DFT results

Task: estimate the PBEsol result for intermetallic MgAu5Sn in P4/mmm.
Answer: unit cell volume 132.5 Å³ and number of formula units Z 1

Task: estimate the r²SCAN result for SnS2 (tin sulfide) in Pbcn.
Answer: unit cell volume (Z = 4) 269.4 Å³

Q: What does r²SCAN give for intermetallic Ti5Nb2Mn9Zn2 in P1?
A: The unit cell volume (18 atoms) is 268.6 Å³.

Task: estimate the PBEsol result for MgCd2S2Se in Imm2.
Answer: unit cell volume 301.6 Å³ and number of atoms in the cell 12

Q: What does MACE-MPA-0 (machine-learned potential) give for intermetallic SrCaMg4 in P6_3mc?
A: The unit cell volume (12 atoms) is 358.2 Å³.

Q: What does r2SCAN+rVV10 give for CrB-type YSi?
A: The unit cell volume (Z = 4) is 172.6 Å³.

Task: estimate the r²SCAN result for intermetallic HfBe2 in P6_3/mmc.
Answer: unit cell volume 152.5 Å³, number of formula units Z 4 and volume per atom 12.71 Å³

Q: What does PBEsol give for orthorhombic BaH2?
A: The unit cell volume is 210.5 Å³, the number of formula units Z is 4 and the volume per atom is 17.54 Å³.

Task: estimate the MACE-MPA-0 (machine-learned potential) result for RhLaGeO in P4/nmm.
Answer: unit cell volume (8 atoms) 146.4 Å³

Task: estimate the r²SCAN result for Zn3Ti2N4 in P-4m2.
Answer: unit cell volume 880.6 Å³, number of atoms in the cell 72 and volume per atom 12.23 Å³

Task: estimate the BLYP result for YZnAsO in R-3m.
Answer: unit cell volume (hexagonal axes) 445.8 Å³ and number of formula units Z 6

Q: What does r²SCAN give for Pt2In3Sn in Pn-3m?
A: The unit cell volume is 262.7 Å³ and the number of atoms in the cell is 12.

Q: What does PBE give for TiTaN2 (titanium tantalum nitride) in P-6m2?
A: The unit cell volume is 40.86 Å³, the number of atoms in the cell is 4 and the volume per atom is 10.22 Å³.

Q: What does PBEsol give for FeSn2TaO8 (iron tin tantalum oxide) in Immm (remark: not the ground state)?
A: The unit cell volume (Z = 4) is 559.9 Å³ and the volume per atom is 11.67 Å³.

Q: What does LDA give for CuCd2GaS4 in I-4?
A: The unit cell volume (Z = 2) is 334.2 Å³ and the volume per atom is 20.89 Å³.

Task: estimate the SevenNet-l3i5 (machine-learned potential) result for Sc4RuCo in I422.
Answer: unit cell volume 236.4 Å³, number of atoms in the cell 12 and volume per atom 19.70 Å³